{"formula": "TiMo₂Ge₆", "sg": "C222", "xc": "r2SCAN meta-GGA", "4p orbital population per Ge atom (occupied states)": 2.6, "occupied Ge 4p band centre relative to E_F [eV]": -4.52}
{"formula": "Pt₂Al₃", "sg": "P3̄m1", "xc": "PBEsol with spin–orbit coupling", "ρ_a(300 K) [μΩ-cm]": 5.8, "c-axis resistivity at 300 K [μΩ-cm]": 12}
{"formula": "MnFeCo2", "sg": "P4/mmm", "xc": "r2SCAN meta-GGA", "small-sphere absorption in water over the 400–700 nm range [μm²/μm³]": 11, "small-sphere absorption in water over the 700–1350 nm range [μm²/μm³]": 5.0}
{"formula": "Fe₄Pt", "sg": "R3̄m", "case": "double counting: fixed, bands: r2scan, kelvin: 600", "xc": "r2SCAN+DMFT at 600 K with a fixed double counting", "proportion of states on the magnetic ions at the poorer edge of the DMFT band gap, defined as 0 if the gap is absent or set by a broad band [%]": 0.00}
{"formula": "(112̄0)-oriented RuNiCu₂ surface", "sg": "R3m", "case": "t_film = 5.1 Å", "xc": "SevenNet-0 (machine-learned potential)", "surface energy per unit area [J/m²]": 1.89}
{"formula": "Sr₂UCdO₆", "sg": "Fm3̄m", "xc": "r2SCAN meta-GGA", "E_form [eV/atom]": -2.84}
{"formula": "Bi₃SbS₆", "sg": "P2₁/m", "xc": "r2SCAN+D4", "D_calc [g/cm³]": 6.22, "decomposition energy ΔE_d (compound minus competing phases) [meV/atom]": 2}
{"formula": "KTiI₃", "sg": "P1", "xc": "r2SCAN+U+rVV10", "electron effective mass along the a axis [m_0]": 18}
{"formula": "Rb2LiCrBr6", "sg": "P-3m1", "xc": "r2SCAN+U+rVV10", "in-plane (ab) electron effective mass [m_0]": 1.9}
{"formula": "HfS2", "sg": "R-3m", "case": "Sc on Hf's site", "xc": "HSE06 hybrid DFT", "(0/-) acceptor level above the valence band [eV]": 0.03, "(0/-) acceptor level below the conduction band [eV]": 1.75}
{"formula": "Sr3SnTe4", "sg": "P4/mmm", "case": "electrons", "xc": "r2SCAN with spin–orbit coupling", "remark": "The undoped crystal's own electrons and holes change the coefficient by 10 μV/K or more up to 10¹⁸ per cm³ at 900 K, and the second set's often at heavier doping and lower temperature too. Those values hang on the gap, and on giving electrons and holes the same relaxation time. r2SCAN usually makes a gap too narrow. HSE06 gives these bands a gap of 1.06 eV", "Seebeck coefficient α for a doping density of 1e+18/cm³ at 300 K [μV/K]": -406, "Seebeck coefficient α for a doping density of 1e+19/cm³ at 300 K [μV/K]": -214, "Seebeck coefficient α for a doping density of 1e+20/cm³ at 300 K [μV/K]": -72, "Seebeck coefficient α for a doping density of 1e+21/cm³ at 300 K [μV/K]": -42}
{"formula": "MoVTe₄", "sg": "P6̄m2", "case": "-4.5% axial strain in the [11̄00] direction", "xc": "PBEsol+DMFT", "calculated E_g [eV]": 0.00}
{"formula": "cubic La₂O₃", "sg": "Ia3̄", "xc": "r2SCAN meta-GGA", "average Bader volume of La [Å^3]": 20.2, "average Bader volume of O [Å^3]": 17.2}
{"formula": "pyrite-type PbO₂", "sg": "Pa3̄", "case": "shear strain of +1.5% between the [110] and [001] directions", "xc": "r2SCAN meta-GGA", "lowest optical-branch frequency at the BZ center (negative for an imaginary mode) [cm-1]": 24.49}
{"formula": "Hg₂GeTe₄", "sg": "I4̄", "xc": "r2SCAN+rVV10", "elastic stiffness constant C16 [GPa]": 2.1}
{"formula": "Ga₃Al₂PAs₄", "sg": "R3m", "case": "-0.8% axial strain in the [112̄0] direction", "xc": "HSE06 hybrid DFT", "calculated E_g [eV]": 1.93}